First-principles data

DFT-r2SCAN run on Y-Pt-In compound Y₄PtIn₁₂ (Im-3m, #229) finished: ε1 at 633 nm = -6.4, imaginary part of the dielectric function at 633 nm = 29
DFT-r2SCAN run on ScNi2Si (P63/mmc) finished: ε1 at 633 nm = 1.4, imaginary part of the dielectric function at 633 nm = 11
r2SCAN+rVV10 run on Y5PTe5 (C2/m) finished: ε1 at 633 nm = 6.1, imaginary part of the dielectric function at 633 nm = 3.1
DFT-r2SCAN run on La-Hf-Zr-Ir compound LaHfZrIr₂ (I-4m2, #119) finished: ε1 at 633 nm = -1.1, imaginary part of the dielectric function at 633 nm = 23
DFT-r2SCAN run on NiPd₂Te₄ (nickel palladium telluride) (C2/m, #12) finished: ε1 at 633 nm = -12, imaginary part of the dielectric function at 633 nm = 16
DFT-r2SCAN run on MgNi₃P₂ (magnesium nickel phosphide) (C2/m, #12) finished: ε1 at 633 nm = -0.56, imaginary part of the dielectric function at 633 nm = 17
DFT-r2SCAN run on Ba₂Zn₄Ge₃Si (P-4m2, #115) finished: ε1 at 633 nm = 11, imaginary part of the dielectric function at 633 nm = 19
DFT-r2SCAN run on Zr-Ta-Sn compound ZrTaSn (I4/mmm, #139) finished: ε1 at 633 nm = -0.34, imaginary part of the dielectric function at 633 nm = 21
DFT-r2SCAN run on ScHfCS (P-3m1) finished: ε1 at 633 nm = 7.3, imaginary part of the dielectric function at 633 nm = 7.5
DFT-r2SCAN run on Y-Zn-Ga compound Y₃Zn₂Ga₇ (Cmmm, #65) finished: ε1 at 633 nm = -0.86, imaginary part of the dielectric function at 633 nm = 26
DFT-r2SCAN run on Y-Pd-Cu compound Y₃PdCu₂ (P4/mmm, #123) finished: ε1 at 633 nm = -4.1, imaginary part of the dielectric function at 633 nm = 6.5
DFT-r2SCAN run on Zr-Zn-Al compound Zr₃Zn₂Al (P4/mmm, #123) finished: ε1 at 633 nm = -0.31, imaginary part of the dielectric function at 633 nm = 20
DFT-r2SCAN run on Ba-Sr-Ca-Pt compound Ba₂SrCaPt (P4/mmm, #123) finished: ε1 at 633 nm = -7.9, imaginary part of the dielectric function at 633 nm = 6.6
DFT-r2SCAN run on Ca-Sc-Zn compound Ca₅ScZn₆ (Cmmm, #65) finished: ε1 at 633 nm = -3.4, imaginary part of the dielectric function at 633 nm = 9.3
DFT-r2SCAN run on Rh-Au-Zn compound RhAu₄Zn₅ (P4/mmm, #123) finished: ε1 at 633 nm = -15, imaginary part of the dielectric function at 633 nm = 10
DFT-r2SCAN run on La3Au2In4 (C2/m) finished: ε1 at 633 nm = 0.78, imaginary part of the dielectric function at 633 nm = 23